DFT results

Crystal  Space group  Theory  m_e*[001] [m0]
C8H5F3N2  P3_2, No. 145  r²SCAN+rVV10  2.5